We ran r²SCAN+rVV10 on Ti₄Te₅ (space group P1̄) (nonmagnetic calculation) and found that its crystallographic density D_x is 6.51 g/cc, its atomisation energy per atom is 4.39 eV per atom and its N(E_F) is 0.968 per eV per atom.

We ran r²SCAN+rVV10 on ordered Hg₀.₂₅Zn₀.₇₅Se₀.₇₅S₀.₂₅ (space group Cm) and found that its crystallographic density D_x is 5.99 g/cc, its E_hull (compound itself excluded from the hull) is 28 meV per atom and its atomisation energy per atom is 2.81 eV per atom.

When ordered CuW₀.₅Mo₀.₅O₄ (space group P1̄) is calculated with PBEsol, the crystallographic density D_x is 6.69 g/cc.

When Fe₀.₇₃Nb₀.₁B₀.₁₇ amorphous alloy is calculated with r²SCAN (remark: a learned potential made the glass), the dens. is 7.562 g/cc, the average atomic coordination is 12.295, the mean bond length is 2.531 Å and the formation energy is 0.039 eV per atom.

When CoSiSe (space group P21/c) is calculated with r²SCAN+rVV10, the crystallographic density D_x is 6.22 g/cc, the E_hull (compound itself excluded from the hull) is 138 meV per atom and the atomisation energy per atom is 4.50 eV per atom.

We ran r²SCAN on Sr₂Hf₇O₁₆ (space group R3̄) and found that its crystallographic density D_x is 8.94 g/cc, its E_hull (compound itself excluded from the hull) is 4 meV per atom and its atomisation energy per atom is 7.51 eV per atom.

We ran r²SCAN+rVV10 on Pb5Bi2Te8 (space group P-3m1) and found that its crystallographic density D_x is 7.96 g/cc, its E_hull (compound itself excluded from the hull) is 4 meV per atom and its atomisation energy per atom is 3.12 eV per atom.

When Rh₃Ge (space group I4/mcm) is calculated with r²SCAN, the crystallographic density D_x is 11.39 g/cc, the E_hull (compound itself excluded from the hull) is 41 meV per atom, the atomisation energy per atom is 5.36 eV per atom and the N(E_F) is 0.82 per eV per atom.

When amorphous Zr32Cu31Ta19P18 is calculated with r²SCAN (remark: a learned potential made the glass), the mass density ρ_m is 8.76 g/cc.

When cuprite-type aurous oxide is calculated with r²SCAN+U, the crystallographic density D_x is 12.88 g/cc.

When C₆H₁₈Cl₄MnN₂ (space group P2₁/c) is calculated with r²SCAN+rVV10, the crystallographic density D_x is 1.54 g/cc.

When AlGe₅Bi₂ (space group Pm) is calculated with r²SCAN+rVV10, the crystallographic density D_x is 6.57 g/cc, the E_hull (compound itself excluded from the hull) is 50 meV per atom, the atomisation energy per atom is 3.59 eV per atom and the N(E_F) is 0.11 per eV per atom.

When Zr₃Sn (space group Cmcm) is calculated with r²SCAN, the crystallographic density D_x is 7.03 g/cc, the E_hull (compound itself excluded from the hull) is 42 meV per atom, the atomisation energy per atom is 5.46 eV per atom and the N(E_F) is 0.64 per eV per atom.

We ran PBEsol on Co₄Pd₄PtRu₄ (space group I4/m) and found that its crystallographic density D_x is 12.36 g/cc, its average nearest-neighbor distance ⟨d_NN⟩ is 2.559 Å, its unit-cell parameter a is 9.518 Å, its unit cell dimension c is 3.740 Å and its mean bond length between the Ru site and its 12 nearest neighbours is 2.625 Å.

We ran r²SCAN on ScHfPt₆ (space group P6₃/mmc) and found that its crystallographic density D_x is 18.13 g/cc, its E_hull (compound itself excluded from the hull) is 33 meV per atom, its atomisation energy per atom is 6.68 eV per atom and its N(E_F) is 0.62 per eV per atom.

We ran r²SCAN on YZr₂N₃ (space group P3̄m1) and found that its crystallographic density D_x is 6.79 g/cc, its E_hull (compound itself excluded from the hull) is 9 meV per atom, its atomisation energy per atom is 6.94 eV per atom and its N(E_F) is 0.26 per eV per atom.